Computed values

At the r2SCAN+rVV10 level, PdGeS3 (space group C2/m) shows a percent change of axes for 1 percent of volume (a) of 0.47, a percent change of axes for 1 percent of volume (b) of 0.06 and a percent change of axes for 1 percent of volume (c) of 0.48.
According to r2SCAN, tantalum(V) oxide (space group C2/m, #12) has a percent change of axes for 1 percent of volume (a) of 0.27, a percent change of axes for 1 percent of volume (b) of 0.33 and a percent change of axes for 1 percent of volume (c) of 0.40.
At the r2SCAN level, PtAg<sub>2</sub>F<sub>6</sub> (space group P4<sub>2</sub>/mnm, #136) shows a percent change of axes for 1 percent of volume (a) of 0.55 and a percent change of axes for 1 percent of volume (c) of -0.11.
At the r2SCAN level, orthorhombic Ba2SiO4 (space group Pnma) shows a percent change of axes for 1 percent of volume (a) of 0.22, a percent change of axes for 1 percent of volume (b) of 0.36 and a percent change of axes for 1 percent of volume (c) of 0.42.
At the r2SCAN+rVV10 level, CaRb<sub>4</sub>Br<sub>6</sub> (space group R-3c, #167) shows a percent change of axes for 1 percent of volume (a) of 0.37 and a percent change of axes for 1 percent of volume (c) of 0.27.
At the r2SCAN+rVV10 level, orthorhombic palladium diselenide shows a percent change of axes for 1 percent of volume (a) of -0.04, a percent change of axes for 1 percent of volume (b) of 0.03 and a percent change of axes for 1 percent of volume (c) of 1.01.
According to r2SCAN, Cu2SiSe3 (space group Cc) has a percent change of axes for 1 percent of volume (a) of 0.34, a percent change of axes for 1 percent of volume (b) of 0.31 and a percent change of axes for 1 percent of volume (c) of 0.34.
At the r2SCAN level, GeSi<sub>3</sub> (space group P-4m2, #115) shows a percent change of axes for 1 percent of volume (a) of 0.34 and a percent change of axes for 1 percent of volume (c) of 0.33.
According to r2SCAN, GaBa<sub>2</sub>F<sub>8</sub> (space group P-1, #2) has a percent change of axes for 1 percent of volume (a) of 0.33, a percent change of axes for 1 percent of volume (b) of 0.26 and a percent change of axes for 1 percent of volume (c) of 0.38.
At the r2SCAN level, molybdenum monophosphide (space group I4<sub>1</sub>md, #109) shows a percent change of axes for 1 percent of volume (a) of 0.29 and a percent change of axes for 1 percent of volume (c) of 0.43.
According to r2SCAN+U, rutile molybdenum(IV) oxide (space group P4<sub>2</sub>/mnm, #136) has a percent change of axes for 1 percent of volume (a) of 0.40 and a percent change of axes for 1 percent of volume (c) of 0.21.